Simulation summary

formula; system; functional; ρ_ph(300 K) from r2SCAN with any SOC correction [micro-ohm cm]; electron MFP at room temperature (r²SCAN, incl. SOC correction if any) [nm]
epsilon-Ti2N; spin-orbit: if heavy; phonons alone in r2SCAN, at 300 K; 23.13; 5.9